DFT results

* Cs2KNpO4 (P2/m): r2SCAN energy above the hull (EAH) 46 meV atom⁻¹, cohesion energy 4.64 eV atom⁻¹, calculated density 6.13 g/cm3, ΔEf with SOC -2.409 eV atom⁻¹
* V3O5F (Pc): r²SCAN+U energy above the hull (EAH) 0.0 meV atom⁻¹, calculated density 4.55 g/cm3
* Mn2AtCl3 (P-3m1): r²SCAN+U+rVV10 energy above the hull (EAH) 0.0 meV atom⁻¹, calculated density 4.34 g/cm3, ΔEf with SOC -1.317 eV atom⁻¹
* Ba2Ag2USe5 (C2/m): r²SCAN+rVV10 energy above the hull (EAH) 0.0 meV atom⁻¹, cohesion energy 4.55 eV atom⁻¹, calculated density 6.64 g/cm3, ΔEf with SOC -1.514 eV atom⁻¹
* TlNiAu2O6 (C2/c): r²SCAN+U energy above the hull (EAH) 61 meV atom⁻¹, calculated density 10.14 g/cm3, ΔEf with SOC -0.576 eV atom⁻¹
* CePa2O7 (R-3m): r2SCAN energy above the hull (EAH) 0.0 meV atom⁻¹, cohesion energy 7.47 eV atom⁻¹, calculated density 8.76 g/cm3, ΔEf with SOC -3.829 eV atom⁻¹
* Cu2Ti3P6TeO24 (R3): r2SCAN energy above the hull (EAH) 62 meV atom⁻¹, cohesion energy 5.45 eV atom⁻¹, calculated density 3.51 g/cm3, ΔEf with SOC -2.315 eV atom⁻¹
* C17H16O2 (P2_1): r²SCAN+rVV10 energy above the hull (EAH) 160 meV atom⁻¹, cohesion energy 5.11 eV atom⁻¹, calculated density 1.36 g/cm3
* Ca2BiSbO6 (R3): r2SCAN energy above the hull (EAH) 43 meV atom⁻¹, cohesion energy 4.84 eV atom⁻¹, calculated density 5.92 g/cm3, ΔEf with SOC -2.180 eV atom⁻¹
* KNaGdNbO5 (P4/nmm): r2SCAN energy above the hull (EAH) 0.0 meV atom⁻¹, cohesion energy 5.86 eV atom⁻¹, calculated density 4.95 g/cm3
* Sr3SnAt2 (Immm): r²SCAN+rVV10 energy above the hull (EAH) 7 meV atom⁻¹, calculated density 5.31 g/cm3, ΔEf with SOC -1.137 eV atom⁻¹
* LiInWF6 (C2/c): r²SCAN+U energy above the hull (EAH) 121 meV atom⁻¹, calculated density 4.71 g/cm3
* NaAgCdS2 (P3m1): r2SCAN energy above the hull (EAH) 26 meV atom⁻¹, cohesion energy 2.93 eV atom⁻¹, calculated density 4.68 g/cm3
* LiCdNbO4 (Cmcm): r2SCAN energy above the hull (EAH) 59 meV atom⁻¹, cohesion energy 5.22 eV atom⁻¹, calculated density 4.97 g/cm3
* BaCuScTe3 (P2_1/m): r²SCAN+rVV10 energy above the hull (EAH) 19 meV atom⁻¹, cohesion energy 4.36 eV atom⁻¹, calculated density 5.76 g/cm3, ΔEf with SOC -1.341 eV atom⁻¹
* C6H6AsBrO3 (P2_1/c): r²SCAN+rVV10 energy above the hull (EAH) 245 meV atom⁻¹, cohesion energy 4.67 eV atom⁻¹, calculated density 2.45 g/cm3
* Cs2Y2Te3Se (P3m1): r²SCAN+rVV10 energy above the hull (EAH) 11 meV atom⁻¹, cohesion energy 4.31 eV atom⁻¹, calculated density 5.09 g/cm3, ΔEf with SOC -1.750 eV atom⁻¹
* Ca3Pu2ZrN6 (C2/m): r2SCAN energy above the hull (EAH) 0.0 meV atom⁻¹, cohesion energy 5.49 eV atom⁻¹, calculated density 7.49 g/cm3
* kesterite-type copper cobalt tin selenide: r2SCAN energy above the hull (EAH) 0.0 meV atom⁻¹, cohesion energy 3.59 eV atom⁻¹, calculated density 5.70 g/cm3, ΔEf with SOC -0.352 eV atom⁻¹ [expt.: Cu2CoSnSe4 (tetragonal, I-42m): density = 5.66 g/cm³ (X-ray density)]
* Ba4BiAsO (I4mm): r²SCAN+rVV10 energy above the hull (EAH) 0.0 meV atom⁻¹, cohesion energy 4.25 eV atom⁻¹, calculated density 5.74 g/cm3, ΔEf with SOC -1.767 eV atom⁻¹
* IrI3 (iridium(III) iodide) (C2/m): r²SCAN+rVV10 energy above the hull (EAH) 0.0 meV atom⁻¹, cohesion energy 3.19 eV atom⁻¹, calculated density 7.26 g/cm3, ΔEf with SOC -0.169 eV atom⁻¹ [expt.: density = 7.4 g/cm³ (monoclinic)]
* ScPS4 (P21/c): r²SCAN+rVV10 energy above the hull (EAH) 0.0 meV atom⁻¹, cohesion energy 4.44 eV atom⁻¹, calculated density 2.59 g/cm3
* CdSb2 (I4_122): r²SCAN+rVV10 energy above the hull (EAH) 20 meV atom⁻¹, cohesion energy 2.34 eV atom⁻¹, calculated density 6.27 g/cm3, ΔEf with SOC -0.033 eV atom⁻¹
* LiMg2ReH6 (R-3m): r2SCAN energy above the hull (EAH) 62 meV atom⁻¹, cohesion energy 2.92 eV atom⁻¹, calculated density 4.23 g/cm3, ΔEf with SOC -0.259 eV atom⁻¹